DFT results

Formula	Symmetry	Functional	Result
BiNiO4	I4_1md	HSE06	volume of the conventional unit cell 279.1 Å³; number of atoms in the cell 24
AlGaP2Te4Se4	P1	r2SCAN	cell volume 366.9 Å³; number of formula units Z 1
RuAl2	Pnma	optB88-vdW	unit-cell volume 171.1 Å³; number of formula units Z 4; volume per atom 14.25 Å³
CaAgP	P6_3/mmc	r2SCAN	volume of the unit cell 125.0 Å³; number of atoms in the cell 6; volume per atom 20.84 Å³
NbAuLi	Cmme	HISS	conventional cell volume 203.6 Å³; number of formula units Z 4
Ag2CoSnS4	I-42m	HISS	conventional cell volume 366.0 Å³; number of formula units Z 2
PbBiTe3	R-3	r²SCAN+rVV10	conventional cell volume (hexagonal axes, 30 atoms) 1087 Å³
wolframite-type scandium tantalate	-	PBEsol	unit cell volume 139.2 Å³; number of atoms in the cell 12
Gd8O5N4H2	R3m	r2SCAN	unit cell volume (hexagonal axes, 57 atoms) 817.9 Å³
HgZnSe2	Pmc21	PBEsol	unit cell volume 203.8 Å³; number of atoms in the cell 8; volume per atom 25.48 Å³
Ba2Pd7	R-3m	r2SCAN	unit cell volume (hexagonal axes) 1083 Å³; number of atoms in the cell 54
Pd2PSb2I	P2_1	vdW-DF	unit cell volume (Z = 2) 297.3 Å³
FeSbSe	P2_1/c	r2SCAN	unit cell volume (Z = 4) 215.8 Å³; volume per atom 17.98 Å³
cubic zinc(II) sulfide	-	r2SCAN	cell volume V 156.5 Å³; number of formula units Z 4
CoThI5Br	C2/m	r²SCAN+U	volume of the unit cell (32 atoms) 1485 Å³
AgNi2Co3	P4/mmm	r²SCAN+rVV10	volume of the conventional unit cell (Z = 1) 70.40 Å³
Ca3La12Ni5N15	P2	r2SCAN	unit-cell volume (Z = 1) 605.1 Å³
TlBiOSe	C2/m	PBE	cell volume V (Z = 4) 391.1 Å³
BaLaAuGa	F-43m	LDA	conventional cell volume 434.1 Å³; number of formula units Z 4; volume per atom 27.13 Å³
Hf2VNbSi4	Pmmm	PET-OMAD-S (machine-learned potential)	cell volume 125.2 Å³; number of atoms in the cell 8
PtNiSi	P4/nmm	HSE06	conventional cell volume 75.10 Å³; number of atoms in the cell 6
SrCa5SeTe5	Cm	HSE06	unit-cell volume (24 atoms) 773.8 Å³
Mn4VS5	I4/m	r²SCAN+rVV10	unit cell volume 335.4 Å³; number of formula units Z 2; volume per atom 16.77 Å³
Hf2Ti2N3	C2/m	r²SCAN+rVV10+SOC	unit-cell volume (Z = 2) 166.7 Å³
PbCdSSe	P6_3mc	BEEF-vdW	volume of the conventional unit cell 270.8 Å³; number of atoms in the cell 8
GeSi2C2Sn	P3m1	LDA	volume of the unit cell (6 atoms) 90.04 Å³
BaCd2Sb2	P-3m1	PBE	conventional cell volume (Z = 1) 167.6 Å³
BaBr2·2H2O	I4mm	r2SCAN	unit cell volume (18 atoms) 318.8 Å³
SrAl2ZrO6	I-42m	rigid-ion Morse (force field)	unit cell volume (20 atoms) 206.6 Å³
PbMgO3	R3c	r2SCAN	conventional cell volume (hexagonal axes, 30 atoms) 361.8 Å³
InGaO2	R-3m	PET-OMat-S (machine-learned potential)	unit-cell volume (hexagonal axes) 159.4 Å³; number of formula units Z 3
Cd3Zn2Te5	Cm	GAM	cell volume V 711.2 Å³; number of formula units Z 2; volume per atom 35.56 Å³